{"compound": "monoclinic Ga2Al2AsSb3", "space_group": "Pm", "system": "neutral Ga vacancy defect (site 2 of 4), 32-atom cell, μ_i = μ_i(pure element)", "method": "HSE06", "remark": "doubtful: it includes the strain energy of another functional's geometry", "formation energy E_f [eV]": 2.99}
{"compound": "monoclinic MgVSi2O6", "space_group": "C2/c", "method": "r2SCAN+U", "computed bandgap [eV]": 2.21}
{"compound": "ilmenite-type LiNbO3", "method": "HSE06", "computed minimum direct band gap [eV]": 5.618, "energy per atom referenced to the P4mm structure [meV per atom]": -36.39, "expt.": "LiNbO3 (R3c): smallest direct gap = 3.8 eV (single crystal, optical absorption)"}
{"compound": "rhombohedral sodium barium tin oxide (Na6BaSn2O6)", "space_group": "R-3", "method": "r2SCAN", "modulus of rigidity (G) [GPa]": 20, "modulus of elasticity [GPa]": 53}
{"compound": "triclinic cobalt manganese oxide (CoMnO4)", "space_group": "P-1", "method": "r2SCAN+U", "m_h* (21° from c*) [m_e]": 2.0, "hole effective mass at 21° from [110] [m_e]": 2.6, "hole effective mass at 20° from [1−10] [m_e]": 3.7}
{"compound": "cubic Mg-Y-Au compound MgYAu2", "space_group": "Fm-3m", "method": "r2SCAN", "remark": "doubtful: two programs disagree under PBEsol", "electron-phonon interaction constant lambda": 0.683}
{"compound": "SnTaO3", "space_group": "C2", "system": "Sn vacancy, site 2a at 0 0.33 0", "method": "HSE06", "remark": "further charges may be stable; From another starting structure this defect rearranged the whole cell, so a lower form exists, its energies are upper limits, and its levels may be wrong", "(+2/+1) charge transition level above the VBM [eV]": 0.06, "(+2/+1) charge transition level below the CBM [eV]": 0.00, "(+1/0) charge transition level above the VBM [eV]": 0.06, "(+1/0) charge transition level below the CBM [eV]": 0.00}
{"compound": "D023 MnPd3", "space_group": "I4/mmm", "system": "(001) surface, ending in 2 Pd over MnPd and, on the other side, ending in MnPd over 2 Pd", "method": "r2SCAN", "mean E_surf [J/m^2]": 1.74, "isotropic part of the mean tensile surface stress [N/m]": 1.8}
{"compound": "SrCr2O4", "space_group": "P21/m", "method": "HSE06", "largest unsigned sphere-projected magnetic moment among chromium sites [Bohr magnetons]": 2.46}
{"compound": "crystalline HfNbN2 gate on a-Al2O3, with 7 interfacial O atoms per nm²", "method": "r2SCAN with HSE06 band edges", "remark": "a learned potential made the glass; doubtful", "p-type Schottky barrier height [eV]": 3.119}
{"compound": "rhombohedral Cd2Zn3STe4", "space_group": "R3m", "method": "PBEsol", "VRH shear modulus G [GPa]": 18.34, "polycrystalline Young's modulus (Hill) [GPa]": 48.77, "elastic tensor component C11 [GPa]": 72.10, "elastic tensor component C12 [GPa]": 33.98, "elastic tensor component C13 [GPa]": 31.94}
{"compound": "monoclinic potassium cerium titanium selenide (K3Ce2TiSe6)", "space_group": "C2/m", "method": "r2SCAN+rVV10", "mean atomic volume [Å³/atom]": 28.9}
{"compound": "trigonal magnesium cadmium selenide (Mg4CdSe5)", "space_group": "P3m1", "method": "r2SCAN+rVV10", "effective mass of holes in the a–b plane [m_e]": 0.74}
{"compound": "SrIr6Ge3Si", "space_group": "P-6m2", "method": "r2SCAN", "partial DOS of Sr 4d states at E_F per eV and Sr atom": 0.19, "partial DOS of Ir 5d states at E_F per eV and Ir atom": 0.38, "partial DOS of Ge 4s states at E_F per eV and Ge atom": 0.027, "partial DOS of Ge 4p states at E_F per eV and Ge atom": 0.13, "partial DOS of Si 3p states at E_F per eV and Si atom": 0.10}
{"compound": "tetragonal Zr-Ni-Al compound ZrNi6Al", "space_group": "P4/mmm", "system": "external pressure of 16 GPa", "method": "HSE06", "mean atomic volume [Å³/atom]": 11.0}
{"compound": "trigonal indium germanide (InGe2)", "space_group": "P-3", "method": "r2SCAN", "ρ_calc [g/cm^3]": 5.86, "cohesive energy (E_coh) [eV atom⁻¹]": 3.36, "N(E_F) [per eV per atom]": 0.19}